| Formula | Symmetry | System | Functional | Remark | Result |
|---|---|---|---|---|---|
| Ta2Zr5 | I4/mmm | - | PET-MAD-S 1.6 (machine-learned potential) | - | ΔE_f 0.06 eV per atom |
| SnSiO4 | P312 | - | r²SCAN | - | a-axis length 5.299 angstrom; c lattice constant 19.17 angstrom; ρ 3.003 g/cm³; mean nearest-neighbour distance 1.756 angstrom; smallest first-neighbour distance of silicon 1.603 angstrom; maximum distance from Si to its first-shell neighbors 1.616 angstrom |
| Li8NpTe6 | R-3 | - | r2SCAN+rVV10 | - | maximum sphere-projected spin moment 3.27 μB |
| TaFeRu2 | P4/mmm | - | r²SCAN | - | mean Bader charge on tantalum atoms 1.33 e; mean Bader charge on iron atoms 0.53 e; mean Bader charge on ruthenium atoms -0.93 e |
| P6/mmm YSi2(11-20)/Pnma MoO3(100) stack | - | - | r2SCAN+rVV10 | this method failed a lab check: work of separation | work of interfacial separation 2.29 J/m^2 |
| YSiSe3 | P21/c | - | r²SCAN | - | average ħω_LO 23 meV |
| Ba3Sc4O9 | R-3m | O-site Cl (Cl_O), 18h site at (0.16, 0.84, 0.78) | r2SCAN with HSE06 band edges | further charges may be stable | emission bandwidth at 300 K for hole capture by a center of charge 0 0.57 eV |
| EuAcMg2 | P4/mmm | - | r²SCAN | - | 5d-projected electron count per Eu site in the occupied bands 1.9; centroid of the occupied Eu 5d PDOS (E_F = 0) -1.37 eV; 4f-projected electron count per Eu site in the occupied bands 6.9; centroid of the occupied Eu 4f PDOS (E_F = 0) -0.53 eV; 6d-projected electron count per Ac site in the occupied bands 2.9; centroid of the occupied Ac 6d PDOS (E_F = 0) -1.34 eV |
| YRhP | P213 | - | r²SCAN | - | Fermi-level density of states 0.20 per eV per atom |
| MgNb2V2O8 | C2 | - | r²SCAN | - | molecular-field ordering temperature 354 K; Weiss temperature θ_W -385 K; spin-wave bandwidth 63 meV; spin-wave velocity along the fastest direction 23 km/s; lowest magnon propagation speed 1.2 km/s |
| NiPt | Cm | - | r²SCAN | - | modulus of rigidity 83.8 GPa; Poisson ratio 0.33; ρ 15.9 g/cm³; bulk modulus (K) 217 GPa; elastic anisotropy index Aᵁ 0.88 |
| La2Au3Ga | Pmm2 | - | r²SCAN | - | 4s-projected electron count per Ga site in the occupied bands 1.3; centroid of the occupied Ga 4s PDOS (E_F = 0) -6.40 eV; 4p-projected electron count per Ga site in the occupied bands 2.3; centroid of the occupied Ga 4p PDOS (E_F = 0) -2.28 eV |
| VW2Mo2 | C2/m | - | r²SCAN | - | elastic constant C46 -27.1 GPa |
| CaAcOsO6 | P312 | - | r²SCAN | - | mean Bader basin volume V_Bader of Ca 11.6 Å^3; mean Bader basin volume V_Bader of Ac 23.4 Å^3; mean Bader basin volume V_Bader of Os 9.4 Å^3; mean Bader basin volume V_Bader of O 15.6 Å^3 |
| MnZn6 | Fm-3m | - | r²SCAN | metallic, and in good metals electrons carry most of the heat | ratio of bulk modulus to shear modulus 1.78; v_l 4.53 km/s; transverse acoustic velocity 2.57 km/s; mean sound velocity v_m 2.85 km/s; Debye temperature 344 K; minimum lattice thermal conductivity κ_min 0.88 W m⁻¹ K⁻¹ |
| Fm-3m MgO(100) on R-3m RbLaS2(10-14) | - | - | r2SCAN+rVV10 with HSE06 band edges | - | valence-band offset (MgO minus RbLaS2) -1.11 eV; conduction-band offset (MgO minus RbLaS2) 2.15 eV |